Task: estimate the r2SCAN result for LaZn13 (space group Fm-3c).
Answer: distance between nearest zinc atoms 2.52 Å and distance between the nearest lanthanum and zinc atoms 3.50 Å